First-principles data

With r²SCAN+rVV10, we obtain for In₃Ga₂Bi₄ (C2/m) a Fermi-level DOS including spin-orbit effects of 0.45 per eV per atom.
With r²SCAN+rVV10, we obtain for InSbTe₂ (R3m) an rms vibrational amplitude of indium along a single axis at T = 298 K of 0.166 Å, an rms vibrational amplitude of antimony along a single axis at T = 298 K of 0.132 Å and an rms vibrational amplitude of tellurium along a single axis at T = 298 K of 0.128 Å.
Calculations on CuHgTlTe3 (Cm) with r²SCAN yield a K0 of 42 GPa.
Calculations on tin(100)/Ta-terminated aluminium diboride-structured tantalum diboride (0001) with r²SCAN+rVV10 yield a work of separation W_sep of 3.38 J/m^2, a Young contact angle θY of 0 deg and a film–substrate separation of 2.30 Å.